Calculated properties

Formula  Symmetry  Method  Result
AgZnGa4  P2/c  r²SCAN  number of electrons in occupied 4p states per Ga atom 2.2; occupied Ga 4p band center relative to the Fermi level -4.03 eV
Rb4Fe2O5  C2/c  r²SCAN+U  number of electrons in occupied 4p states per Rb atom 6.0; occupied Rb 4p band center relative to the valence band maximum -10.34 eV; number of electrons in occupied 3d states per Fe atom 5.8; occupied Fe 3d band center relative to the valence band maximum -4.66 eV; number of electrons in occupied 2p states per O atom 5.3; occupied O 2p band center relative to the valence band maximum -1.77 eV
Ti2Pd2Zn  P4/mbm  r²SCAN  number of electrons in occupied 3d states per Ti atom 2.9; occupied Ti 3d band center relative to the Fermi level -1.99 eV; number of electrons in occupied 4d states per Pd atom 9.2; occupied Pd 4d band center relative to the Fermi level -4.19 eV; number of electrons in occupied 3d states per Zn atom 10; occupied Zn 3d band center relative to the Fermi level -7.11 eV
La3Ni6Sb5  Pmmn  r²SCAN  number of electrons in occupied 5d states per La atom 2.3; occupied La 5d band center relative to the Fermi level -2.62 eV; number of electrons in occupied 4f states per La atom 0.2; occupied La 4f band center relative to the Fermi level -1.75 eV; number of electrons in occupied 3d states per Ni atom 9.0; occupied Ni 3d band center relative to the Fermi level -1.64 eV
In3CrF6  Fm-3m  r²SCAN+U  number of electrons in occupied 2p states per F atom 5.6; occupied F 2p band center relative to the valence band maximum -4.90 eV
Li2InRhO4  P2/m  r²SCAN  number of electrons in occupied 2p states per O atom 5.0; occupied O 2p band center relative to the valence band maximum -3.82 eV
In3SbO7  Cmcm  r²SCAN  number of electrons in occupied 5s states per In atom 0.6; occupied In 5s band center relative to the valence band maximum -4.87 eV; number of electrons in occupied 5p states per In atom 0.7; occupied In 5p band center relative to the valence band maximum -3.18 eV; number of electrons in occupied 5s states per Sb atom 0.7; occupied Sb 5s band center relative to the valence band maximum -8.20 eV
TiVCP  P63mc  r²SCAN  number of electrons in occupied 3d states per Ti atom 2.9; occupied Ti 3d band center relative to the Fermi level -2.96 eV; number of electrons in occupied 3d states per V atom 3.9; occupied V 3d band center relative to the Fermi level -2.82 eV; number of electrons in occupied 2p states per C atom 3.3; occupied C 2p band center relative to the Fermi level -3.91 eV
TiAsSe4  C2/m  r²SCAN+rVV10  number of electrons in occupied 3d states per Ti atom 2.6; occupied Ti 3d band center relative to the Fermi level -2.37 eV; number of electrons in occupied 4s states per As atom 1.8; occupied As 4s band center relative to the Fermi level -10.87 eV; number of electrons in occupied 4p states per As atom 2.8; number of electrons in occupied 4p states per Se atom 4.4
Cs3Pu4Br12  Im-3  r²SCAN+U  number of electrons in occupied 5p states per Cs atom 6.0; occupied Cs 5p band center relative to the Fermi level -10.23 eV; number of electrons in occupied 6d states per Pu atom 1.4; number of electrons in occupied 5f states per Pu atom 5.8; occupied Pu 5f band center relative to the Fermi level -0.90 eV; number of electrons in occupied 4p states per Br atom 5.4
Cu2MnTi3S8  R-3m  r²SCAN  number of electrons in occupied 3p states per S atom 4.7; occupied S 3p band center relative to the Fermi level -3.89 eV
Pd2Al13  P-1  r²SCAN  number of electrons in occupied 4d states per Pd atom 9.3; occupied Pd 4d band center relative to the Fermi level -4.31 eV; number of electrons in occupied 3p states per Al atom 2.1; occupied Al 3p band center relative to the Fermi level -4.57 eV
RbCuCrTe2S  P21/m  r²SCAN+rVV10  number of electrons in occupied 5s states per Te atom 1.8; occupied Te 5s band center relative to the Fermi level -10.98 eV; number of electrons in occupied 5p states per Te atom 4.7; occupied Te 5p band center relative to the Fermi level -2.44 eV; number of electrons in occupied 3p states per S atom 4.8; occupied S 3p band center relative to the Fermi level -3.13 eV
NaAcNbN3  C2/c  r²SCAN  number of electrons in occupied 2p states per N atom 4.1; occupied N 2p band center relative to the valence band maximum -2.12 eV
ScInSnI6  P312  r²SCAN+rVV10  number of electrons in occupied 5p states per Sn atom 1.7; number of electrons in occupied 5p states per I atom 5.3; occupied I 5p band center relative to the valence band maximum -2.35 eV
Zr2Ti4Zn3N3  C2/c  r²SCAN  number of electrons in occupied 4d states per Zr atom 3.0; occupied Zr 4d band center relative to the Fermi level -2.36 eV; number of electrons in occupied 3d states per Ti atom 2.8; occupied Ti 3d band center relative to the Fermi level -2.44 eV; number of electrons in occupied 3d states per Zn atom 9.9; occupied Zn 3d band center relative to the Fermi level -7.13 eV
La2In3  Fdd2  r²SCAN  number of electrons in occupied 5p states per In atom 2.1; occupied In 5p band center relative to the Fermi level -2.04 eV
CsMnP6O18  P-1  r²SCAN+U  number of electrons in occupied 5p states per Cs atom 6.0; occupied Cs 5p band center relative to the valence band maximum -4.88 eV; number of electrons in occupied 3d states per Mn atom 4.7; occupied Mn 3d band center relative to the valence band maximum -4.79 eV; number of electrons in occupied 3p states per P atom 1.1; occupied P 3p band center relative to the valence band maximum -5.95 eV
ScTi4Fe5  P4/mmm  r²SCAN  number of electrons in occupied 3d states per Sc atom 2.0; occupied Sc 3d band center relative to the Fermi level -1.66 eV; number of electrons in occupied 3d states per Ti atom 2.9; occupied Ti 3d band center relative to the Fermi level -2.05 eV; number of electrons in occupied 3d states per Fe atom 7.0; occupied Fe 3d band center relative to the Fermi level -1.56 eV
Sc2Ni3Zn  P63/mmc  r²SCAN  number of electrons in occupied 3d states per Sc atom 2.0; occupied Sc 3d band center relative to the Fermi level -2.19 eV; number of electrons in occupied 3d states per Ni atom 8.9; occupied Ni 3d band center relative to the Fermi level -2.09 eV; number of electrons in occupied 3d states per Zn atom 9.9; occupied Zn 3d band center relative to the Fermi level -7.44 eV
Pt3In2Sn  Cmcm  r²SCAN  number of electrons in occupied 5d states per Pt atom 9.0; occupied Pt 5d band center relative to the Fermi level -3.44 eV; number of electrons in occupied 5s states per In atom 1.2; occupied In 5s band center relative to the Fermi level -5.69 eV; number of electrons in occupied 5p states per In atom 1.9; occupied In 5p band center relative to the Fermi level -3.72 eV
TiRh4Zn3  P4/mmm  r²SCAN  number of electrons in occupied 3d states per Ti atom 2.7; occupied Ti 3d band center relative to the Fermi level -2.56 eV; number of electrons in occupied 4d states per Rh atom 8.6; occupied Rh 4d band center relative to the Fermi level -2.34 eV; number of electrons in occupied 3d states per Zn atom 10; occupied Zn 3d band center relative to the Fermi level -6.84 eV
NiCu3  P4/mmm  r²SCAN  number of electrons in occupied 3d states per Ni atom 9.0; occupied Ni 3d band center relative to the Fermi level -1.47 eV; number of electrons in occupied 3d states per Cu atom 9.8; occupied Cu 3d band center relative to the Fermi level -2.99 eV
WFeGe  F-43m  r²SCAN  number of electrons in occupied 4p states per Ge atom 3.1; occupied Ge 4p band center relative to the valence band maximum -3.58 eV